DFT results

Within DFT (PBE), SbSn2 (P2) is found to have a conventional cell volume (12 atoms) of 345.3 Å³.
Within DFT (r2SCAN), Cu3K4O6 (Cm) is found to have a conventional cell volume of 442.5 Å³ and a number of atoms in the cell of 26.
CdO14Pb3Ta4 (R-3m) was studied in DFT (r2SCAN), where its conventional cell volume (hexagonal axes, 66 atoms) equals 906.8 Å³.
Within PET-MAD-S 1.6+D3(BJ) (machine-learned potential), AlAs3Ga2 (Imm2) is found to have a conventional cell volume of 270.0 Å³ and a number of atoms in the cell of 12.
Within DFT (PBEsol), cubic BaO3Ru (remark: doubtful) is found to have a conventional cell volume of 63.14 Å³ and a number of atoms in the cell of 5.
KPt2S3 (R-3m) was studied in DFT (PBEsol), where its conventional cell volume (hexagonal axes, 36 atoms) equals 819.4 Å³.
Al4Ba2Ga3Ge (P-4m2) was studied in DFT (PBEsol), where its conventional cell volume (10 atoms) equals 221.0 Å³ and its volume per atom equals 22.10 Å³.
F3Sb (Ama2) was studied in r²SCAN+D4, where its conventional cell volume equals 255.0 Å³, its number of atoms in the cell equals 16 and its volume per atom equals 15.94 Å³.
BiKMg (P4/nmm) was studied in DFT (PBEsol), where its conventional cell volume (Z = 2) equals 198.0 Å³ and its volume per atom equals 33.00 Å³.
IrNbTaTi (F-43m) was studied in r²SCAN+SOC, where its conventional cell volume equals 258.4 Å³, its number of atoms in the cell equals 16 and its volume per atom equals 16.15 Å³.
Within DFT (PBE), Se2SnZn (Pm) is found to have a conventional cell volume (4 atoms) of 110.5 Å³.
Within HSEsol, O12Sc6Te (R-3) is found to have a conventional cell volume (hexagonal axes, 57 atoms) of 630.4 Å³ and a volume per atom of 11.06 Å³.